1. Zn₃B₇O₁₃F boracite: DFT-r2SCAN isochoric heat capacity (50 K) 29 J/(mol K), isochoric heat capacity (100 K) 101 J/(mol K), isochoric heat capacity (200 K) 226 J/(mol K), isochoric heat capacity (298 K) 322 J/(mol K), isochoric heat capacity (600 K) 485 J/(mol K), isochoric heat capacity (1000 K) 550 J/(mol K)
2. BaAg₂GaAl (Imm2): DFT-r2SCAN energy above hull 56 meV/atom, cohesive energy 3.14 eV/atom, states at Fermi level 0.33 per eV per atom, unenhanced Sommerfeld coefficient 3.95 mJ/(mol K²), density 6.32 g/cm³
3. NiB (Pnma): PBEsol+DMFT electronic heat capacity coefficient γ 2.036 mJ/(mol K²)
4. Mg7Zn2 (P-3m1): DFT-r2SCAN energy above hull 55 meV/atom, cohesive energy 1.66 eV/atom, states at Fermi level 0.37 per eV per atom, unenhanced Sommerfeld coefficient 7.83 mJ/(mol K²), density 2.75 g/cm³